First-principles data

Compound & Symmetry & Theory & Remark & Result \\
\hline
AgCuSb2Se4 & P-1 & r2SCAN & - & magnetic moment per formula unit 0.00 μB \\
Sr2Pt3CuSi4 & P-4m2 & r2SCAN & - & magnetic moment 0.00 μB/formula unit \\
Hf$_{5}$Co$_{4}$Pd intermetallic & P4/mmm, #123 & HSE06 & other calculations of this phase find no net moment & magnetic moment 3.84 μB/formula unit \\
NaCl-type MgTe & - & r²SCAN+rVV10 & - & magnetic moment 0.00 μB/formula unit \\
cesium silver gold chloride Cs$_{2}$AgAuCl$_{6}$ & I4/mcm, #140 & r²SCAN+rVV10 & - & net magnetic moment 0.00 μB per formula unit \\
silver lithium manganese sulfide AgLiMnS$_{2}$ & I-4m2, #119 & PBEsol & not the ground state & magnetic moment 4.64 μB/formula unit \\
indium gallium antimonide InGa$_{3}$Sb$_{4}$ & P-43m, #215 & r²SCAN+rVV10 & - & total magnetic moment per formula unit 0.00 μB \\
copper magnesium zinc fluoride CuMgZnF$_{6}$ & P4$_{2}$nm, #102 & r2SCAN & - & total spin moment per formula unit 0.00 μB \\